Formula; Space group; Method; Electron density of states mass [m_e]; Effective density of conduction states at 300 K [per cm³]; Distance to the next conduction band [eV]; Hole mass [m_e]; Hole density of states mass [m_e]; Effective density of valence states at 300 K [per cm³]
Cs₂MoO₂F₄; Cmc2₁; r²SCAN; 27; 3.6e+21; 0.00; 21; 21; 2.4e+21